* Ni3Mo2O8(TeO3) (C2/m): r²SCAN+U cell volume V 825.5 Å³, number of atoms in the cell 68, volume per atom 12.14 Å³
* orthorhombic Pt2Ir (Immm): PET-OMAD-S (machine-learned potential) unit-cell volume 88.16 Å³, number of formula units Z 2
* rhombohedral NiPtTi2Ge2 (R3m): DFT-r2SCAN volume of the conventional unit cell (hexagonal axes, 18 atoms) 291.6 Å³
* wurtzite SiGe (P63mc): DFT-r2SCAN cell volume V (4 atoms) 85.12 Å³, volume per atom 21.28 Å³
* tetragonal AuCaSi3 (I4mm): DFT-r2SCAN unit-cell volume 184.7 Å³, number of formula units Z 2, volume per atom 18.47 Å³
* Ni2ZnO4 spinel: MACE-MPA-0 (machine-learned potential) unit cell volume (56 atoms) 572.7 Å³, volume per atom 10.23 Å³
* CdCl2-type MgCl2: r²SCAN+D3(BJ)-ATM volume of the conventional unit cell (hexagonal axes) 200.4 Å³, number of atoms in the cell 9
* monoclinic MoNa2Cl4F2 (C2/m): DFT-PBEsol unit cell volume 363.7 Å³, number of formula units Z 2, volume per atom 20.20 Å³
* monoclinic Nb2La5O12 (C2/m): DFT-PBEsol unit cell volume 580.1 Å³, number of formula units Z 2
* calcite-type TiBO3: DFT-r2SCAN unit cell volume (hexagonal axes, 30 atoms) 282.0 Å³, volume per atom 9.400 Å³
* monoclinic In2ScBN4 (C2/m): DFT-PBEsol volume of the unit cell 173.2 Å³, number of atoms in the cell 16
* trigonal Ta2SbS4 (P-3m1): r²SCAN+rVV10 unit cell volume (7 atoms) 144.1 Å³, volume per atom 20.59 Å³
* monoclinic Ga3Pd2 (C2/m): SevenNet-l3i5 (machine-learned potential) unit cell volume 169.4 Å³, number of formula units Z 2
* monoclinic Nb5HfN6 (C2/m): SevenNet-0 (machine-learned potential) volume of the unit cell 266.4 Å³, number of formula units Z 2
* FeCo2 (C2/m): EAM (force field) volume of the unit cell 134.9 Å³, number of atoms in the cell 12
* trigonal In2Se (P-3m1): TM unit cell volume 77.03 Å³, number of formula units Z 1, volume per atom 25.68 Å³
* orthorhombic Sn2ZnNa2S6 (Fdd2): DFT-r2SCAN volume of the conventional unit cell (Z = 8) 2269 Å³, volume per atom 25.78 Å³
* cubic Bi3Tl4Sb (P-43m): r²SCAN+rVV10 cell volume V 314.7 Å³, number of atoms in the cell 8
* monoclinic TaLi4O4F (C2/m): DFT-r2SCAN unit cell volume (40 atoms) 364.0 Å³, volume per atom 9.100 Å³
* NbW (Pm-3m): DFT-r2SCAN unit cell volume 33.66 Å³, number of atoms in the cell 2
* trigonal Cd2MgTe3 (P3m1): WC unit cell volume (Z = 1) 202.4 Å³
* tetragonal Co4CaCsP4 (P4/mmm): DFT-r2SCAN unit cell volume 176.3 Å³, number of atoms in the cell 10
* tetragonal GeF2 (I-4): r²SCAN+rVV10 conventional cell volume (Z = 8) 377.0 Å³
* YGa3 (Pm-3m): TM conventional cell volume (Z = 1) 73.72 Å³
* monoclinic C24Cl16N2 (P21/c): rVV10 volume of the unit cell (84 atoms) 1453 Å³
* tetragonal Pb3InPt4La2 (P-4m2): DFT-PBEsol unit cell volume 234.8 Å³, number of formula units Z 1
* ReSeS (P-1): r²SCAN+rVV10 unit cell volume 235.4 Å³, number of formula units Z 4
* KAlBi (Pbcm): DFT-r2SCAN volume of the conventional unit cell 2466 Å³, number of formula units Z 24
* monoclinic HgPbBeSe3 (Cm): DFT-HSE06 cell volume 325.2 Å³, number of formula units Z 2
* LaNi6Ga4 (P-6m2): DFT-r2SCAN volume of the conventional unit cell 154.6 Å³, number of atoms in the cell 11
* cubic In3La (Pm-3m): rev-vdW-DF2 cell volume (4 atoms) 107.6 Å³, volume per atom 26.89 Å³
* 1T-NiLi2O2: PBEsol+U cell volume 41.95 Å³, number of formula units Z 1